{"compound": "TaN(101̄0) [P6̄m2] on top of MoB(001)", "method": "r2SCAN+rVV10", "work of separation (WoS) [J/m²]": 2.32, "shortest interatomic distance across the interface [Å]": 1.48, "Φ(film) − Φ(substrate) [eV]": 0.762}
{"compound": "Sn₃S₂Te₄", "space_group": "No. 156", "system": "uniaxial strain ε = +3% along [112̄0]", "method": "r2SCAN+D3(BJ)", "cell volume per atom [A^3/atom]": 29.4}
{"compound": "3R-WS2", "space_group": "R3m", "system": "electrons", "method": "r2SCAN + SOC", "remark": "The undoped crystal's own electrons and holes change the coefficient by 10 μV/K or more up to 10¹⁸ per cm³ at 900 K, and the second set's often at heavier doping and lower temperature too. Those values hang on the gap, and on giving electrons and holes the same relaxation time. r2SCAN usually makes a gap too narrow. HSE06 gives these bands a gap of 1.45 eV", "S (600 K, doping 1e+18 cm⁻³) [μV K⁻¹]": -642, "S (600 K, doping 1e+19 cm⁻³) [μV K⁻¹]": -445, "S (600 K, doping 1e+20 cm⁻³) [μV K⁻¹]": -260, "S (600 K, doping 1e+21 cm⁻³) [μV K⁻¹]": -127}
{"compound": "kyanite (Al₂SiO₅)", "space_group": "No. 2", "method": "HSE06", "calculated minimum direct band gap [eV]": 7.838, "measured": "band gap 9.4 eV (kyanite, 300 K, normal-incidence specular reflectance)"}
{"compound": "ZnCaAsCl", "space_group": "No. 166", "method": "r2SCAN+rVV10", "conduction-band effective mass parallel to the ab plane [m₀]": 0.12}
{"compound": "Mg6RhAg", "space_group": "I4/mmm", "system": "(100) surface, 4.6 Å film", "method": "r²SCAN", "surface formation energy [J/m²]": 0.96}
{"compound": "PdS2F6", "space_group": "P-1", "method": "HSE06+BSE", "optical gap (lowest bright exciton) [eV]": 2.398}
{"compound": "MnBi₃Ba₄O₁₂", "space_group": "No. 229", "method": "r²SCAN", "density of states at the Fermi level [per eV per atom]": 0.047}
{"compound": "(112̄0)-oriented CrCdTlCl₆ surface", "space_group": "No. 149", "system": "thickness t = 13.0 Å", "method": "HSE12", "surface ionisation energy [eV]": 8.30}
{"compound": "jalpaite CuAg₃S₂", "method": "r²SCAN", "energy above the ground-state hull [meV/atom]": 31, "atomization energy per atom [eV atom⁻¹]": 3.20, "ρ [g/cm3]": 6.82, "measured": "density 6.76 g/cm³ (jalpaite)"}
{"compound": "CrBaTlCl₆", "space_group": "No. 163", "method": "r2SCAN+U+rVV10", "opposite-spin valence band edge below the VBM [eV]": 0.01, "opposite-spin conduction band edge above the CBM [eV]": 1.28}
{"compound": "Mo₆B₃C", "space_group": "No. 38", "system": "ε_biax = -1.5% in the (001) plane", "method": "HSE06", "frequency of the lowest Γ-point optical mode (negative values denote imaginary frequencies) [cm⁻¹]": 130.8}